DFT results

At the DFT (r2SCAN) level, LaAg2Al (Pnma) shows an E above hull of 43 meV/atom, a crystal binding energy relative to isolated atoms of 3.64 eV/atom, a total density of states (TDOS) at E_F of 0.58 per eV per atom, a Sommerfeld constant without mass enhancement of 5.44 mJ/(mol K²) and a density ρ of 7.10 g/cc.
At the DFT (r2SCAN) level, tetragonal TaPt3Zn2 (P4/mmm, #123) shows an E above hull of 11 meV/atom, a crystal binding energy relative to isolated atoms of 5.32 eV/atom, a total density of states (TDOS) at E_F of 0.34 per eV per atom, a Sommerfeld constant without mass enhancement of 4.74 mJ/(mol K²), a density ρ of 16.73 g/cc and a ΔH_f (incl. SOC) of -0.640 eV/atom.
According to DFT (r2SCAN), orthorhombic SrAu2In5 (Immm, #71) has an E above hull of 43 meV/atom, a crystal binding energy relative to isolated atoms of 3.01 eV/atom, a total density of states (TDOS) at E_F of 0.34 per eV per atom, a Sommerfeld constant without mass enhancement of 6.40 mJ/(mol K²), a density ρ of 8.83 g/cc and a ΔH_f (incl. SOC) of -0.438 eV/atom.
At the DFT (r2SCAN) level, tetragonal TaGaAs (P4/nmm, #129) shows an E above hull of 82 meV/atom, a crystal binding energy relative to isolated atoms of 4.95 eV/atom, a total density of states (TDOS) at E_F of 0.36 per eV per atom, a Sommerfeld constant without mass enhancement of 2.58 mJ/(mol K²), a density ρ of 10.69 g/cc and a ΔH_f (incl. SOC) of -0.390 eV/atom.
According to DFT (r2SCAN), orthorhombic Sc6ZnAl5 (Cmmm, #65) has an E above hull of 0.0 meV/atom, a crystal binding energy relative to isolated atoms of 4.10 eV/atom, a total density of states (TDOS) at E_F of 0.41 per eV per atom, a Sommerfeld constant without mass enhancement of 11.5 mJ/(mol K²) and a density ρ of 3.41 g/cc.
At the DFT (r2SCAN) level, orthorhombic TaAl2 (Cmcm, #63) shows an E above hull of 63 meV/atom, a crystal binding energy relative to isolated atoms of 5.34 eV/atom, a total density of states (TDOS) at E_F of 0.28 per eV per atom, a Sommerfeld constant without mass enhancement of 1.98 mJ/(mol K²), a density ρ of 8.04 g/cc and a ΔH_f (incl. SOC) of -0.294 eV/atom.
According to r2SCAN+rVV10, monoclinic La4PdSe2S (P2/m, #10) has an E above hull of 53 meV/atom, a crystal binding energy relative to isolated atoms of 5.64 eV/atom, a total density of states (TDOS) at E_F of 0.58 per eV per atom, a Sommerfeld constant without mass enhancement of 10.96 mJ/(mol K²) and a density ρ of 6.44 g/cc.
According to DFT (r2SCAN), cubic ZrCoPdIn (F-43m, #216) has an E above hull of 5 meV/atom, a crystal binding energy relative to isolated atoms of 4.75 eV/atom, a total density of states (TDOS) at E_F of 0.34 per eV per atom, a Sommerfeld constant without mass enhancement of 3.24 mJ/(mol K²) and a density ρ of 9.10 g/cc.